Calculations on orthorhombic PbAg2GeO4 [I222, No. 23] with hybrid DFT (HSE06) yield a cell volume (Z = 2) of 239.3 Å³ and a volume per atom of 14.95 Å³.
Calculations on monoclinic LaCuS2 [P21/c, No. 14] with PET-OMat-S+D3(BJ) (machine-learned potential) yield a cell volume of 316.7 Å³, a number of atoms in the cell of 16 and a volume per atom of 19.79 Å³.
Calculations on orthorhombic CuCd2InS4 [Pmn21, No. 31] with DFT (r2SCAN) yield a cell volume of 371.4 Å³ and a number of atoms in the cell of 16.
Calculations on Mg2Bi [Fm-3m] with DFT-PBE yield a cell volume (12 atoms) of 363.3 Å³.
With DFT (r2SCAN), we obtain for Na3PdAs3 [C2/m] a cell volume (28 atoms) of 591.4 Å³.
With PBE+U, we obtain for triclinic V4Cr2Co3O18 [P-1, No. 2] a cell volume (Z = 1) of 303.2 Å³ and a volume per atom of 11.23 Å³.
Calculations on orthorhombic Al5P2As3 [Imm2, No. 44] with PET-OMAD-S+D3(BJ) (machine-learned potential) yield a cell volume (20 atoms) of 425.7 Å³.
With DFT (r2SCAN), we obtain for cubic CrFeCoGe [F-43m, No. 216] (remark: doubtful: the cells may be in different spin or electronic states, so their differences needn't come from the stated change) a cell volume of 195.3 Å³ and a number of formula units Z of 4.
Calculations on rhombohedral Tl3In3Se2S4 [R-3m, No. 166] with DFT (r2SCAN) yield a cell volume (hexagonal axes) of 906.5 Å³ and a number of formula units Z of 3.
With MS2, we obtain for Lu5Si3 [P63/mcm] a cell volume of 349.9 Å³ and a number of formula units Z of 2.
With MACE-MPA-0 (machine-learned potential), we obtain for rhombohedral Ru3Rh [R-3m, No. 166] a cell volume (hexagonal axes) of 168.8 Å³, a number of atoms in the cell of 12 and a volume per atom of 14.07 Å³.
Calculations on cubic ScZrRhPd [F-43m, No. 216] with DFT (r2SCAN) yield a cell volume of 283.5 Å³ and a number of formula units Z of 4.
With DFT (LDA), we obtain for rhombohedral calcium tin oxide [R-3, No. 148] a cell volume (hexagonal axes, Z = 6) of 388.8 Å³.
Calculations on rhombohedral K5H4F [R-3m, No. 166] with TPSS yield a cell volume (hexagonal axes, 30 atoms) of 666.6 Å³.
Calculations on monoclinic La2Ti3O9 [P2/m, No. 10] with DFT (r2SCAN) yield a cell volume (Z = 4) of 701.1 Å³ and a volume per atom of 12.52 Å³.
Calculations on epsilon-indium monoselenide with PBE+D3(BJ) yield a cell volume of 234.4 Å³ and a number of formula units Z of 4.
Calculations on monoclinic PbZn31Te32 [Pm, No. 6] with r2SCAN+rVV10 yield a cell volume of 1824 Å³ and a number of formula units Z of 1.
Calculations on FeNiSi2O6 [R-3] with DFT-PBE yield a cell volume (hexagonal axes, 30 atoms) of 326.1 Å³.
Calculations on orthorhombic TiSe5 [Cmcm, No. 63] with DFT (r2SCAN) yield a cell volume of 613.4 Å³ and a number of formula units Z of 4.
With DFT (r2SCAN), we obtain for tetragonal V5MnFe4 [P4/mmm, No. 123] (remark: doubtful) a cell volume (Z = 1) of 129.7 Å³.
Calculations on cubic V6CrSn [Pm-3, No. 200] with DFT (r2SCAN) yield a cell volume (8 atoms) of 113.0 Å³ and a volume per atom of 14.13 Å³.
With rev-vdW-DF2, we obtain for PdCrSe4 [P2/m] a cell volume of 120.7 Å³, a number of formula units Z of 1 and a volume per atom of 20.11 Å³.
Calculations on orthorhombic PbMnCl6 [Pmma, No. 51] with rVV10 yield a cell volume of 426.9 Å³ and a number of formula units Z of 2.
Calculations on trigonal WMoTa2S8 [P3m1, No. 156] with PBE+D3(BJ) yield a cell volume (12 atoms) of 217.0 Å³.
With DFT-PBE, we obtain for hexagonal Sc2Mn2N3Cl3 [P-6m2, No. 187] a cell volume of 162.5 Å³ and a number of formula units Z of 1.
Calculations on IrPtPd2Ge4 [Pm] with DFT (r2SCAN) yield a cell volume (8 atoms) of 128.0 Å³.
Calculations on Ti2AlC MAX phase [P63/mmc] with DFT-PBE yield a cell volume (8 atoms) of 111.9 Å³ and a volume per atom of 13.99 Å³.
Calculations on YLuV2O8 [I-4m2] with DFT-PBEsol yield a cell volume (24 atoms) of 309.2 Å³ and a volume per atom of 12.88 Å³.
Calculations on Sc5Pd4Zn [P4/mmm] with DFT (r2SCAN) yield a cell volume of 179.8 Å³ and a number of atoms in the cell of 10.
With DFT-PBEsol, we obtain for C54 titanium digermanide [Fddd, No. 70] a cell volume of 372.0 Å³ and a number of atoms in the cell of 24.
With DFT (r2SCAN), we obtain for triclinic Li3PbMnO6 [P1, No. 1] a cell volume of 115.4 Å³ and a number of atoms in the cell of 11.
With PET-OMat-S (machine-learned potential), we obtain for orthorhombic FeCoPtNi [Pmmm, No. 47] a cell volume (4 atoms) of 49.57 Å³.